DFT results

Formula & Symmetry & Functional & Wavenumber of the lowest-lying optical phonon at the Brillouin zone centre (negative if imaginary) [1/cm] & Coefficient of linear expansion at 300 K averaged over the three principal axes [ppm/°C] & Grüneisen parameter at 300 K & Isobaric heat capacity Cp at T = 300 K [J/(mol K)] & Entropy at 298.15 K [J/(mol K)] \\
\hline
alpha-VIr & Cmmm & DFT-r2SCAN & 121.2 & 6.561 & 2.037 & 47.38 & 60.16 \\